First-principles data

Fe2MgBiO6 in R3 was studied in r2SCAN+U, where its site moments (Bi) equals 0.09 μB.
VHfSi in P4/nmm was studied in Ziman's formula (on r2SCAN's electron-phonon coupling, with PBEsol's spin-orbit correction), where its rise of the phonon-limited resistivity with temperature at 300 K in r2SCAN, with any correction for spin-orbit coupling equals 0.402 % per K.
Within DFT (PBEsol), In5AlN5As in P3m1 (remark: without LO-TO splitting) is found to have a highest zone-center phonon frequency of 693 cm-1.
A Cr-for-Zn substitution (Cr_Zn) in chalcopyrite ZnSiP2 was studied in r2SCAN with HSE06 band edges, where its emission width at 300 K (electron capture at charge +1) equals 0.22 eV.